With r²SCAN, we obtain for Ru8HfSc3 in R3m a volume of the conventional unit cell (hexagonal axes) of 580.6 Å³ and a number of atoms in the cell of 36.
Calculations on FeY4Ge8 in Pmm2 with r²SCAN yield a volume of the conventional unit cell (Z = 1) of 266.6 Å³ and a volume per atom of 20.51 Å³.
Calculations on SiO2 in P6222 with LDA yield a volume of the conventional unit cell (9 atoms) of 120.7 Å³ and a volume per atom of 13.41 Å³.
With r2SCAN+rVV10, we obtain for ZnHgGeSe4 in I-4 a volume of the conventional unit cell of 350.3 Å³ and a number of formula units Z of 2.
Calculations on SnGeTe2 in P4/mmm with SCAN yield a volume of the conventional unit cell of 115.6 Å³ and a number of formula units Z of 1.
Calculations on Ru3CeSi2 in P6/mmm with r²SCAN yield a volume of the conventional unit cell of 96.84 Å³, a number of formula units Z of 1 and a volume per atom of 16.14 Å³.
With r²SCAN, we obtain for CaAgBi in P63mc a volume of the conventional unit cell of 159.5 Å³ and a number of atoms in the cell of 6.
With r²SCAN, we obtain for Ga2Rh2Ba in I4/mmm a volume of the conventional unit cell (Z = 2) of 207.4 Å³ and a volume per atom of 20.74 Å³.